Computed values

A sheet of ZrSn3S8 (space group P2/m) (1 layer) was studied in r²SCAN+D3(BJ), where its energy of cleavage equals 0.30 J/m^2.
A sheet of Zn2PBr (space group R3m) (2 layers) was studied in PET-OMAD-S+D3(BJ) (machine-learned potential), where its energy of cleavage equals 0.46 J/m^2.
A free-standing 2D crystal of monoclinic Hf₃S₅Se (space group Cm, No. 8) (2 layers) was studied in SevenNet-0+D3(BJ) (machine-learned potential), where its energy of cleavage equals 0.44 J/m^2.
Within PET-OMat-S+D3(BJ) (machine-learned potential), a free-standing 2D crystal of monoclinic HfSSe (space group P2₁/m, No. 11) (2 layers) is found to have an energy of cleavage of 0.42 J/m^2.
Within PET-OMAD-S+D3(BJ) (machine-learned potential), a free-standing 2D crystal of rhombohedral ordered In₀.₅Ga₀.₅Se (space group R3m, No. 160) (2 layers) is found to have an energy of cleavage of 0.50 J/m^2.
Within r²SCAN+D3(BJ), a sheet of In2Ga4SeS5 (space group Cm) (2 layers) is found to have an energy of cleavage of 0.28 J/m^2.
Within PBE+D3(BJ), a sheet of ZrSe2 (space group P63/mmc) (5 layers) is found to have an energy of cleavage of 0.46 J/m^2.
A free-standing 2D crystal of monoclinic HfSn₂Se₆ (space group C2/m, No. 12) (1 layer) was studied in PET-OMAD-S+D3(BJ) (machine-learned potential), where its energy of cleavage equals 0.58 J/m^2.